Calculated properties

Mn3OF8 (Cc) by r²SCAN+U → energy above hull 53 meV/atom, density 3.90 g/cm³
Ag6CuF8 (C2/m) by r²SCAN → energy above hull 50 meV/atom, cohesive energy 3.13 eV/atom, density 6.73 g/cm³
triclinic Li₄Bi₂O₅ (No. 2) by r²SCAN → energy above hull 29 meV/atom, cohesive energy 3.97 eV/atom, density 6.15 g/cm³, formation energy with spin-orbit coupling -1.628 eV/atom
monoclinic C₆H₁₂CaMnO₁₂ (No. 15) by r²SCAN+U+rVV10 → energy above hull 71 meV/atom, density 2.11 g/cm³